First-principles data

According to r2SCAN+rVV10, monoclinic CsPdTe (space group C2/m) has a per-atom electron population of the occupied Te(5p) states of 4.7 and an occupied Te 5p band centre relative to EF of -2.65 eV.

At the r2SCAN level, monoclinic Na2LiGaF6 (space group P21/c) shows a mean Bader basin volume V_Bader of Na of 8.0 Å3, a mean Bader basin volume V_Bader of Li of 2.9 Å3, a mean Bader basin volume V_Bader of Ga of 6.4 Å3 and a mean Bader basin volume V_Bader of F of 13.8 Å3.

According to r2SCAN, Fe3Ir (space group Fm-3m) has a shear modulus of 94 GPa and an elastic modulus of 247 GPa.

At the r2SCAN level, orthorhombic AgAuIn2 (space group Amm2) shows an average Bader charge of Ag of -0.33 e, an average Bader charge of Au of -0.81 e and an average Bader charge of In of 0.57 e.

According to r2SCAN+rVV10, HI8 (space group P-1) has a mean Bader basin volume V_Bader of H of 5.1 Å3 and a mean Bader basin volume V_Bader of I of 42.9 Å3.

At the r2SCAN level, orthorhombic LaCu2Sn (space group Pmmn) shows a lightness (L*) of 75, a CIE 1976 a* coordinate of 2, a b* of 9 and a chroma (C*ab) of 9.

At the r2SCAN+U level, monoclinic Ca3Co2Si4O14 (space group Cm) shows a single-crystal elastic constant C11 of 146 GPa, a single-crystal elastic constant C12 of 68.2 GPa, a single-crystal elastic constant C13 of 26.8 GPa, a single-crystal elastic constant C22 of 180 GPa, a single-crystal elastic constant C23 of 47.4 GPa and a single-crystal elastic constant C33 of 120 GPa.

According to r2SCAN, tetragonal Sc2AgGe2 (space group P4/mbm) has a mean Bader basin volume V_Bader of Sc of 11.9 Å3, a mean Bader basin volume V_Bader of Ag of 23.4 Å3 and a mean Bader basin volume V_Bader of Ge of 23.2 Å3.